First-principles data

When SrMgSi2 (Pnma) is calculated with r2SCAN, the ρλ figure of merit along the worst transport axis is 385 ×10⁻¹⁶ Ω m².
When CsCl-type BaTe (at 300 K) is calculated with r2SCAN+rVV10, the median MFP of heat-carrying phonons is 7.2 nm, the median group velocity vg of the heat carriers is 2.1 km/s and the median phonon scattering time for heat-carrying modes is 3.9 ps.
We ran r2SCAN on Sr2LaAu6 (P6/mmm) and found that its shortest Au–Au distance is 2.74 angstrom, its minimum lanthanum–gold bond distance d_min is 3.34 angstrom and its minimum strontium–gold bond distance d_min is 3.35 angstrom.
We ran r2SCAN on LiUO2(BO3) (P2_1/c) (at 600 K) and found that its phonon thermal conductivity (κph) is 1.7 W/m-K, its phonon thermal conductivity of the isotopically pure crystal is 1.7 W/m-K, its lattice contribution to the thermal conductivity with 100 nm grains is 1.4 W/m-K, its phonon thermal diffusivity is 0.58 mm²/s, its isochoric heat capacity Cv is 2.88 MJ/(m³ K) and its heat-capacity-weighted anharmonic linewidth-to-frequency ratio in percent is 6.8.
When VSeBr (P2_1/m) (at 6 GPa) is calculated with rVV10 (remark: doubtful: it relaxed to a cell whose proportions differ from the given one's by over 8%), the wavenumber of the lowest-lying optical phonon at the Brillouin zone centre (negative if imaginary) is 112.5 cm-1.
We ran r2SCAN on AlTiNbO6 (P4_2nm) and found that its conduction-band density-of-states effective mass is 1.7 mₑ, its electron effective density of states (Nc) at 300 K is 5.7e+19 cm⁻³, its energy difference between the first and second conduction bands is 0.12 eV, its mh* is 1.9 mₑ, its hole density-of-states effective mass is 1.9 mₑ and its Nv at 300 K is 6.6e+19 cm⁻³.
When SrMg6Au4 (P-6m2) is calculated with r2SCAN, the L* is 89, the redness (a*) is -2, the color parameter b* is 3 and the chroma (C*ab) is 4.
We ran r2SCAN and PBEsol+U on ZnMnSe2 (P3m1) and found that its static relative permittivity is 9.5.